When LiCa2AlSe4 in I-4 is calculated with PET-MAD-S 1.6 (machine-learned potential), the unit cell volume is 459.7 Å³ and the number of atoms in the cell is 16. When double perovskite La2MgPtO6 is calculated with r2SCAN, the unit cell volume (20 atoms) is 249.6 Å³ and the volume per atom is 12.48 Å³.